Computed values

| crystal | symmetry | method | remark | ΔE_f [eV atom⁻¹] | expt. |
|---|---|---|---|---|---|
| Fr1 K1 N4 | I41/amd | r2SCAN | - | -0.17 | - |
| Bi1 Ge1 Te3 | R-3 | LDA | doubtful: it includes the strain energy of another functional's geometry | -0.10 | - |
| Pb5 Se3 Te4 Zn2 | Imm2 | r2SCAN-L | doubtful: it includes the strain energy of another functional's geometry | -0.44 | - |
| In4 N1 P1 Sb2 | Amm2 | HSE06 | - | 0.07 | - |
| Mg1 O6 Pb1 Ti1 Zn1 | R3 | r2SCAN+rVV10 | doubtful: it includes the strain energy of another functional's geometry | -2.30 | - |
| N4 V1 W3 | Amm2 | mBEEF | doubtful: it includes the strain energy of another functional's geometry | -0.36 | - |
| Ru1 Y3 | Pnma | r2SCAN | - | -0.29 | - |
| Cl1 Cs1 F1 | I4/mmm | PBEsol | - | -1.90 | - |
| Fe1 Mn5 V4 | P4/mmm | r2SCAN | - | -0.14 | - |
| As1 Pt1 V6 | Pm-3 | r2SCAN | - | -0.46 | - |
| Te4 Ti5 Zr1 | Cmmm | PET-OMAD-S (machine-learned potential) | doubtful: it includes the strain energy of another functional's geometry | -0.57 | - |
| Ca4 F4 Se1 Te1 | Cmmm | r2SCAN+D3(BJ) | - | -3.38 | - |
| MnP-type VS | - | PBEsol | - | -1.06 | VS (phase not stated): formation enthalpy -188 kJ/mol (298 K) |
| Nb3W2Mo4 | P-3m1 | r2SCAN | - | -0.10 | - |
| MgTaRuAu | F-43m | MACE-MPA-0 (machine-learned potential) | - | -0.12 | - |
| Ag4 Pd5 | I4/mmm | PET-OMat-S (machine-learned potential) | - | -0.05 | - |
| Ga3 La1 Pt4 Sr2 | P-4m2 | r2SCAN | - | -0.91 | - |
| Pt2 Ta1 | Cmcm | LDA | - | -0.75 | - |
| Au1 N1 Sc4 Sn1 | Cmcm | r2SCAN | - | -1.10 | - |
| La4PtSeTeS | Imma | r2SCAN+SOC | doubtful: it includes the strain energy of another functional's geometry | -1.84 | - |
| As1 Ga1 Na1 | C2/m | PET-OMat-S (machine-learned potential) | - | -0.39 | - |
| BaBiInBr6 | P-31c | r2SCAN+rVV10 | - | -1.31 | - |
| Cr3 Mn1 Te8 | R-3m | r2SCAN+rVV10 | - | -0.37 | - |
| He1 O6 Zn6 | Pm-3 | r2SCAN | - | -1.41 | - |
| Ta2Co2AlAs | Ama2 | r2SCAN | - | -0.46 | - |
| ZnMnGe2O6 | P21/c | r2SCAN+U | - | -1.91 | - |
| Ag1 Co4 Ir1 Ti2 | P4/mmm | PBEsol | - | -0.25 | - |
| C4 Ga2 Ti1 V8 Zn3 | P-6m2 | r2SCAN | - | -0.46 | - |
| CoC2O4·2H2O | C2/c | r2SCAN+U+rVV10 | - | -1.20 | - |
| Br2 I2 Pb1 Zn1 | C2/m | r2SCAN+rVV10 | - | -1.03 | - |
| Fe8 O16 Ti3 | I-42d | r2SCAN+U | - | -2.07 | - |
| La1 Mg2 Pt2 | I4/mmm | r2SCAN | - | -0.97 | - |